Computed values

Calculations on Bi vacancy in BiMg2O2(PO4) [Pnma] with r2SCAN with HSE06 band edges yield a (-2/-3) triple acceptor level above the valence band of 3.14 eV and a (-2/-3) triple acceptor level below the conduction band of 1.94 eV.

Calculations on I4/mmm MoSi2(001) on Fm-3m BaS(100) with r2SCAN+rVV10 yield a minimum interfacial distance of 2.63 Å and an interface dipole of 1.99 eV.

Calculations on H3BOF4 [P-1] (external pressure of 4.5 GPa) with PET-OMAD-S+D3(BJ) (machine-learned potential) yield a lowest optical-branch frequency at the BZ center (negative for an imaginary mode) of 97.08 cm-1.

Calculations on RbErO2(10-14) [R-3m] on top of Gd3NbO7(100) [Cmcm] with r2SCAN+rVV10 with HSE06 band edges (remark: 4f levels left out) yield a valence band offset of RbErO2 with respect to Gd3NbO7 of 1.11 eV and a conduction band offset of RbErO2 with respect to Gd3NbO7 of 1.94 eV.

With r2SCAN, we obtain for ZnPd12Fe6 [R-3] a magnetic moment of 1.21 μB/atom.

With r2SCAN, we obtain for AgMnTi2 [P4/mmm] an interband ε2 at 3 eV of 23 and an interband ε2 at 5 eV of 8.0.

Calculations on hole transport in anti-Ruddlesden–Popper Ca4As2O [I4/mmm] with r2SCAN+SOC yield a maximum power factor per unit relaxation time (PF/τ) for Seebeck magnitudes ≥ 100 μV/K at 600 K of 19 ×10¹⁰ W/(m K² s).

With r2SCAN, we obtain for Ga7MgBa2 [P-4m2] a mean imaginary dielectric constant ε₂ due to interband transitions at wavelengths of 800 to 2500 nm of 32.

With r2SCAN, we obtain for Au5PdMg4 [C2/m] a plasma energy of 6.68 eV, an rms Fermi velocity ⟨v_F²⟩^(1/2) of 10.3 ×10⁵ m/s, an interconnect figure of merit ρλ of 11.9 ×10⁻¹⁶ Ω m², a minimum plasma frequency of 5.85 eV, a maximum plasma frequency of 7.23 eV and a ρλ product along the best axis of 10.5 ×10⁻¹⁶ Ω m².

With r2SCAN, we obtain for ScZrMo2C3 [Cm] a K0 of 196 GPa.

With rVV10, we obtain for a two-dimensional (2D) nanosheet of CrPO5 [P4/n] (2 monolayers) a cleavage energy Ecl of 0.45 J m⁻².

With r2SCAN, we obtain for CuYSe2 [P3m1] a high-frequency dielectric constant ε∞ of 8.57, a phonon contribution to the static permittivity of 6.35, an index of refraction (n) of 2.93, a double refraction of 0.059, a below-gap reflectance of 0.241 and an electronic polarizability αe of 15.8 Å³ per formula unit.